DFT results

PBEsol+DMFT run on cubic AuNb3 (Pm-3n, #223) finished: Sommerfeld coefficient = 20.748 mJ/(mol K²) [lab value: Sommerfeld coefficient = 22.84 mJ/(mol K²) (A15)]
PBEsol+DMFT run on hexagonal Al3Ga2NiLu3 (P-62m, #189) finished: Sommerfeld coefficient = 5.895 mJ/(mol K²)